## Li6Mn3O2F8 [No. 6]
r2SCAN+U results
magnetic moment: 0.00 μB/formula unit

## Ti2Be2CN2 [R-3m]
r2SCAN+rVV10 results
total magnetization: 0.00 μB per formula unit

## Na9H4F5 [No. 10]
HSE06+D3 results
magnetic moment: 0.00 μB per formula unit

## Zn16PbGe8Si7As32 [No. 81]
r2SCANh results
total magnetization per formula unit: 0.00 μ_B

## Mg5Pt5Sb [No. 156]
r2SCAN+rVV10 results
total magnetic moment per formula unit: 0.00 μB

## Hf2MnFeRu4 [I4/mmm]
DFT (r2SCAN) results
remark: another spin order may be lower
total spin moment: 7.59 μB per formula unit

## MgVO3 [No. 63]
mTASK results
remark: other calculations of this phase find no net moment
net moment: 1.0 μB/formula unit

## Rb3Ce2CrS6 [No. 12]
r2SCAN+rVV10 results
total spin moment: 5.00 μB per formula unit

## Cu2IO6 [No. 15]
r2SCAN+rVV10 results
total spin moment: 1.00 μB/formula unit

## Ni8Li [No. 139]
PBEsol+SOC results
total spin moment: 4.38 μB per formula unit

## Cd2Ge2AsP3 [No. 5]
r2SCAN+rVV10 results
total magnetic moment: 0.00 μB/formula unit

## InMnSn [No. 129]
TM results
remark: other calculations of this phase find no net moment
net magnetic moment: 3.37 μB/formula unit

## Mg2Hg4MnZnTe8 [No. 121]
DFT (LDA) results
remark: another spin order may be lower
total magnetization per formula unit: 5.00 μ_B

## TlMg3In5Te12 [No. 82]
r2SCAN+rVV10 results
magnetic moment: 0.00 μB/formula unit

## Ti3MnCo2 [P4/mmm]
DFT (r2SCAN) results
magnetic moment: 1.14 μB per formula unit

## Cr4OS3Br4 [No. 25]
hybrid DFT (HSE06) results
remark: another spin order may be lower
total spin moment: 12.0 μB per formula unit

## VHfS2Se2 [No. 12]
rev-vdW-DF2 results
remark: another spin order may be lower
magnetic moment per formula unit: 1.03 μB

## FeCo5Au2N2 [No. 139]
v2-sregTM results
remark: another spin order may be lower
magnetic moment: 10.04 μB/formula unit

## Ni6Zn [No. 148]
DFT (r2SCAN) results
magnetic moment per formula unit: 3.53 μB

## Cs4K2Co2O5 [No. 12]
DFT (r2SCAN) results
net moment per formula unit: 0.00 μB

## CuHgBe2GaTe5 [No. 4]
r2SCAN+rVV10 results
net moment per formula unit: 0.00 μB

## MnGa2Cl8 [Pc]
r2SCAN+U+rVV10 results
remark: the magnetic order is undecided
magnetic moment per formula unit: 5.00 μB

## KLa2Zn3Sn3 [No. 187]
DFT (r2SCAN) results
magnetic moment: 0.00 μB per formula unit

## Na4AgPbBi2 [Pm]
r2SCAN+rVV10 results
magnetic moment per formula unit: 0.00 μB

## Lu2Pt2Pb [No. 136]
DFT (r2SCAN) results
magnetic moment per formula unit: 0.00 μB

## RbV4O10 [Cmcm]
DFT (r2SCAN) results
remark: the magnetic order is undecided
total magnetic moment: 0.00 μB/formula unit

## Cs2Mg3Te4 [No. 72]
r2SCAN+rVV10 results
magnetic moment: 0.00 μB/formula unit

## rock-salt niobium(IV) carbide
r2SCAN-L results
total magnetization per formula unit: 0.00 μ_B

## Sr2GeS4 [No. 227]
DFT (r2SCAN) results
magnetic moment per formula unit: 0.00 μB

## ruthenium oxide [No. 136]
DFT-PBEsol results
total spin moment: 0.00 μB/formula unit

## CoNi2Cu2Al5 [P4mm]
DFT (LDA) results
magnetic moment per formula unit: 0.34 μB

## G-phase Hf6Co16Si7
DFT-PBE results
total spin moment: 0.00 μB/formula unit